Within r2SCAN meta-GGA, ZrCaF6 [Cmme] is found to have a formation energy of -4.13 eV/atom.

MoRu [P-3m1] was studied in optB88-vdW, where its formation energy equals 0.11 eV/atom.

OsFeF8 [C2/m] was studied in r2SCAN+U, where its formation energy equals -2.13 eV/atom.

Within DFT-LDA, Be(SCN)2 [C2] is found to have a formation energy of -0.15 eV/atom.

YScMgCd [F-43m] was studied in r2SCAN meta-GGA, where its formation energy equals -0.21 eV/atom.

Within RPBE, ZrHf2CN2 [P-3m1] (remark: doubtful: it includes the strain energy of another functional's geometry) is found to have a formation energy of -1.52 eV/atom.

GdCs3Cl6 [P-31c] was studied in DFT (PBE), where its formation energy equals -2.21 eV/atom.

Within DFT (PBEsol), NbTa2N3 [P-62m] is found to have a formation energy of -1.34 eV/atom.